{"formula": "MgFeNi2C", "sg": "P4/mmm", "xc": "MACE-MPA-0 (machine-learned potential)", "lowest zone-center optical phonon frequency (negative if imaginary) [cm⁻¹]": 106.6}
{"formula": "cubic perovskite potassium nickel trifluoride(210) slab", "case": "terminated by KF over NiF2, from the bulk band edges", "xc": "HSE06", "surface ionisation energy [eV]": 6.96}
{"formula": "Sr2NiPt2", "sg": "Immm, orthorhombic", "xc": "r2SCAN", "stiffness coefficient c11 [GPa]": 158, "stiffness coefficient c12 [GPa]": 74.0, "stiffness coefficient c13 [GPa]": 39.3, "stiffness coefficient c22 [GPa]": 157, "stiffness coefficient c23 [GPa]": 43.5, "stiffness coefficient c33 [GPa]": 125}
{"formula": "YMg6Zn6", "sg": "Immm, orthorhombic", "xc": "r2SCAN", "unscreened free-electron (Drude) plasma energy [eV]": 5.00, "smallest eigenvalue of the unscreened plasma frequency tensor [eV]": 4.08, "lowest plasmon energy [eV]": 11.99, "−ε1/ε2 at 633 nm": 0.77, "solar absorptivity of the opaque material [%]": 26, "visible light transmission (VLT) through a 10 nm film [%]": 13}
{"formula": "Sr2NiAgAs2", "sg": "P-6m2, hexagonal", "xc": "r2SCAN", "interband contribution to ε2 at 0.5 eV": 17, "interband contribution to ε2 at 0.75 eV": 17, "interband contribution to ε2 at 1 eV": 3.8, "interband contribution to ε2 at 1.25 eV": 3.2, "interband contribution to ε2 at 1.5 eV": 4.8, "interband contribution to ε2 at 2 eV": 7.1}
{"formula": "La5SnSb4", "sg": "I4/m, tetragonal", "xc": "r2SCAN+rVV10", "ε1 at 633 nm": 5.9, "imaginary dielectric function ε2(633 nm)": 8.5}
{"formula": "Ti6Mn5Au", "sg": "Immm", "xc": "r2SCAN", "Js [T]": 0.40, "spin polarization at EF [%]": -33}
{"formula": "CsCl-type PuRu", "sg": "Pm-3m", "xc": "r2SCAN", "remark": "metallic, and in good metals electrons carry most of the heat", "bulk modulus divided by modulus of rigidity": 5.86, "longitudinal elastic wave velocity (vl) [km/s]": 3.25, "transverse sound velocity [km/s]": 1.21, "average acoustic velocity [km/s]": 1.38, "Debye temperature [K]": 152, "κL,min [W m⁻¹ K⁻¹]": 0.43}
{"formula": "BaZrO3(110) on top of MgB7(011), lattice match 2", "xc": "r2SCAN+rVV10 with HSE06 band edges", "valence band discontinuity ΔEv (positive if higher in BaZrO3) [eV]": -2.95, "conduction band discontinuity ΔEc (positive if higher in BaZrO3) [eV]": -0.424}
{"formula": "YMn2GeC(100) slab", "sg": "Cmcm, orthorhombic", "xc": "r2SCAN", "vacuum work function [eV]": 3.91}
{"formula": "Hf2Ni3Si4(101) slab", "sg": "Cmce, orthorhombic", "case": "terminated by Hf over Si", "xc": "r2SCAN", "out-of-plane displacement of outer hafnium atoms (positive away from the slab centre) [Å]": -0.15}
{"formula": "CaAuGaAl2", "sg": "I4mm, tetragonal", "xc": "r2SCAN", "DOS at EF with SOC [per eV per atom]": 0.31}